Calculations on Sr3Ca2Ag4 in C2/m with DFT-r2SCAN yield a colour CIELAB (L*) of 85, a colour CIELAB (a*) of 1, a colour CIELAB (b*) of 2 and a colour CIELAB (C*) of 2.
With DFT-r2SCAN, we obtain for SrRh2P2 in P3_221 a volume of 18.5 Å³/atom.
With r2SCAN with HSE06 band edges, we obtain for Si incorporated on the P sublattice (Si(P)) in Ca5P8 in C2/m (4i site at (0.45, 0, 0.34), under the growth conditions most favorable for the defect) (remark: further charges may be stable) a formation energy with Fermi level in mid gap of -0.07 eV.
With r2SCAN+rVV10, we obtain for Ba2CeThS6 in P2_1/c an electrons per atom (filled shells, Th 5f) of 0.7, a band centre from the valence band top (filled shells, Th 5f) of -0.83 eV, an electrons per atom (filled shells, S 3p) of 4.8 and a band centre from the valence band top (filled shells, S 3p) of -1.22 eV.
Calculations on VW7 in P4/mmm with DFT-r2SCAN yield a shear modulus of 146 GPa, a Young's modulus of 377 GPa, a Poisson ratio of 0.29, a density of 17.8 g/cm³, a hydrostatic bulk modulus of 305 GPa and a universal anisotropy index of 0.06.
Calculations on Ca14Ac7P6NI28 in P3 with r2SCAN+U ΔSCF, scaled to measurement yield an estimated energy of Ce³⁺'s lowest 4f-5d absorption of 2.30 eV.
With DFT-HSE06, we obtain for La2CdGeO6 in R-3 a theoretical least direct gap of 4.76 eV and a theoretical band gap with spin-orbit coupling of 4.74 eV.
With r2SCAN+U, we obtain for KPbMoF6 in P-31c a site moments (Mo) of 1.76 μB.